crystal	symmetry	functional	result
Zn3TiO5	Pmma	r2SCAN	cell volume V 198.4 Å³; number of atoms in the cell 18; volume per atom 11.02 Å³
AlPS4	I222	PET-MAD-S 1.6+D3(BJ) (machine-learned potential)	cell volume V (Z = 2) 294.8 Å³; volume per atom 24.57 Å³
Be4BP	R-3m	r2SCAN	cell volume V (hexagonal axes) 174.1 Å³; number of formula units Z 3; volume per atom 9.670 Å³
elpasolite cesium sodium indium chloride	-	r2SCAN	cell volume V 1182 Å³; number of atoms in the cell 40; volume per atom 29.56 Å³
Bi₂SeTe₂	R-3m	LDA	cell volume V (hexagonal axes, Z = 3) 470.2 Å³; volume per atom 31.35 Å³
Pt₂Ge	P6₃/mmc	PBE	cell volume V 95.53 Å³; number of atoms in the cell 6
SrSnNbN₃	P2₁/m	r2SCAN	cell volume V 208.2 Å³; number of formula units Z 2
HfTiMoC2N	Imm2	MACE-MPA-0 (machine-learned potential)	cell volume V (Z = 2) 131.2 Å³
thallium arsenic selenide	R3m	r2SCAN	cell volume V (hexagonal axes) 632.1 Å³; number of formula units Z 3
TaVN₂	P3m1	optB88-vdW	cell volume V (12 atoms) 137.5 Å³
Nd₅Ir₂	C2/c	r2SCAN	cell volume V 807.8 Å³; number of atoms in the cell 28; volume per atom 28.85 Å³
ErNiGe₂	Immm	PBE	cell volume V 560.0 Å³; number of formula units Z 8; volume per atom 17.50 Å³